crystal	space group	system	theory	remark	electrical resistivity at 300 K [μΩ·cm]
TaNb6Ag	Pm-3	-	r2SCAN	doubtful	189
ScAl3	R-3m	-	r2SCAN	-	14
Al₃CuTi₂	Cmmm, #65	with the lattice vectors of Ti₂PtAl₃	PBEsol	-	21
Mo2AsP	Pmn21	-	PBEsol	-	45